Simulation summary

Formula	Symmetry	Theory	Static dielectric constant
Mg₃SrSiN₄	Cm	DFT-PBEsol	15.1
Bi₂Se₃O₁₀	C2/c	DFT-r2SCAN	16.2